DFT results

Q: What does SevenNet-l3i5 (machine-learned potential) give for BaIn2SnO6 (space group R3)?
A: The volume of the unit cell (hexagonal axes, 30 atoms) is 443.5 Å³.

Q: What does DFT-r2SCAN give for Ga4Sc3Ge2 (space group P-62m, hexagonal)?
A: The volume of the unit cell (Z = 1) is 160.6 Å³.

Q: What does r²SCAN+rVV10 give for SnBiCsCl6 (space group P312, trigonal)?
A: The volume of the unit cell is 332.6 Å³, the number of atoms in the cell is 9 and the volume per atom is 36.95 Å³.

Q: What does PET-OMat-S (machine-learned potential) give for Ge2BiSbTe5 (space group Cm)?
A: The volume of the unit cell (18 atoms) is 599.5 Å³ and the volume per atom is 33.30 Å³.

Task: estimate the DFT-r2SCAN result for magnesium carbonate (space group Pnma, orthorhombic).
Answer: volume of the unit cell 191.8 Å³, number of formula units Z 4 and volume per atom 9.590 Å³

Q: What does MACE-MPA-0 (machine-learned potential) give for Ni5Pt3Mn2 (space group P4/mmm, tetragonal)?
A: The volume of the unit cell (Z = 1) is 130.0 Å³.

Task: estimate the DFT (LDA) result for In3Ti2 (space group P4/m, tetragonal).
Answer: volume of the unit cell 185.6 Å³, number of formula units Z 2 and volume per atom 18.56 Å³

Task: estimate the DFT-PBE result for SnAg6Ge (space group Pmm2, orthorhombic).
Answer: volume of the unit cell 149.2 Å³ and number of formula units Z 1

Q: What does DFT-PBEsol give for AlSr3O4F (space group I4/mcm, tetragonal)?
A: The volume of the unit cell is 500.5 Å³ and the number of atoms in the cell is 36.

Q: What does MACE-MPA-0 (machine-learned potential) give for ordered Cs0.2K0.8Cl0.2I0.8 (space group Immm, orthorhombic)?
A: The volume of the unit cell is 912.4 Å³, the number of atoms in the cell is 20 and the volume per atom is 45.62 Å³.

Q: What does DFT-HSE06 give for SnGe (space group P-6m2)?
A: The volume of the unit cell is 230.1 Å³ and the number of atoms in the cell is 8.

Q: What does HSE06+D3 give for Bi2Si3S9 (space group P6_3/m, hexagonal)?
A: The volume of the unit cell is 692.2 Å³ and the number of atoms in the cell is 28.

Task: estimate the PET-OMat-S (machine-learned potential) result for CaYAu2Ga4 (space group Amm2).
Answer: volume of the unit cell (Z = 2) 317.0 Å³ and volume per atom 19.81 Å³

Q: What does MACE-MPA-0 (machine-learned potential) give for Al3NiIn3Ge2 (space group P-62m, hexagonal)?
A: The volume of the unit cell is 174.4 Å³ and the number of atoms in the cell is 9.

Task: estimate the DFT-r2SCAN result for NaGaO2 (space group Pna21).
Answer: volume of the unit cell (Z = 4) 209.6 Å³

Q: What does DFT-PBEsol give for ordered Sn0.25Si0.25Ge0.5 (space group P3m1, trigonal)?
A: The volume of the unit cell is 99.28 Å³ and the number of atoms in the cell is 4.

Q: What does HSE06+D3 give for COTe (space group R3m, rhombohedral)?
A: The volume of the unit cell (hexagonal axes, 9 atoms) is 272.0 Å³ and the volume per atom is 30.22 Å³.

Task: estimate the DFT-PBEsol result for cesium hexafluoroniobate(V) (space group R-3, rhombohedral).
Answer: volume of the unit cell (hexagonal axes) 438.5 Å³ and number of atoms in the cell 24

Task: estimate the r²SCAN+rVV10 result for Hg5In4Cl4 (space group C2/m).
Answer: volume of the unit cell 713.7 Å³ and number of formula units Z 2

Q: What does DFT-PBE give for SnCs2BrClI4 (space group I4mm, tetragonal)?
A: The volume of the unit cell (Z = 2) is 790.4 Å³.

Task: estimate the SevenNet-l3i5 (machine-learned potential) result for Bi4Ca4K2RbCs (space group I4mm, tetragonal).
Answer: volume of the unit cell 1037 Å³ and number of formula units Z 2

Q: What does DFT-r2SCAN give for AlAg2Li2 (space group C2/m, monoclinic)?
A: The volume of the unit cell is 156.8 Å³ and the number of atoms in the cell is 10.

Q: What does PBE+D3(BJ) give for BiGaMg10 (space group C2, monoclinic)?
A: The volume of the unit cell is 521.9 Å³ and the number of atoms in the cell is 24.

Task: estimate the DFT-r2SCAN result for HfLuO3F (space group P-1, triclinic).
Answer: volume of the unit cell (Z = 2) 147.6 Å³

Q: What does DFT-r2SCAN give for LaTiAg6 (space group Pm)?
A: The volume of the unit cell (64 atoms) is 1271 Å³.

Task: estimate the DFT-HSE06 result for CdMgSSe (space group Cm, monoclinic).
Answer: volume of the unit cell 412.9 Å³ and number of formula units Z 4

Task: estimate the r²SCAN+rVV10 result for Nb3KO2N4 (space group C2/c, monoclinic).
Answer: volume of the unit cell (Z = 4) 582.4 Å³

Q: What does DFT-r2SCAN give for AlB2-type tantalum diboride?
A: The volume of the unit cell (3 atoms) is 27.43 Å³.

Q: What does r²SCAN+U give for CrGd2BaO5 (space group Immm, orthorhombic)?
A: The volume of the unit cell is 250.6 Å³ and the number of atoms in the cell is 18.

Task: estimate the HISS result for Pt4MoTa (space group Pmmm, orthorhombic).
Answer: volume of the unit cell (6 atoms) 90.88 Å³ and volume per atom 15.15 Å³

Q: What does DFT-r2SCAN give for Os2Ge (space group Pnma, orthorhombic)?
A: The volume of the unit cell (Z = 4) is 169.2 Å³.

Q: What does DFT-r2SCAN give for Zn5Rh2Sr5 (space group C2/m, monoclinic)?
A: The volume of the unit cell is 650.9 Å³ and the number of atoms in the cell is 24.